Calculated properties

Compound, Symmetry, Method, Result
tetragonal CaY2Zn3, No. 123, r2SCAN, interband ε2 (0.5 eV) 44; interband ε2 (0.75 eV) 21; interband ε2 (1 eV) 26; interband ε2 (1.25 eV) 19; interband ε2 (1.5 eV) 17; interband ε2 (2 eV) 13
tetragonal V2CrSi, No. 131, r2SCAN, field gradient Vzz (V) 3.29 ×10²¹ V/m²; field gradient's asymmetry (V) 0.26; quadrupole coupling size (V) 4.14 MHz; highest NQR line (V) 0.881 MHz; field gradient Vzz (Cr) 1.40 ×10²¹ V/m²; field gradient's asymmetry (Cr) 0.00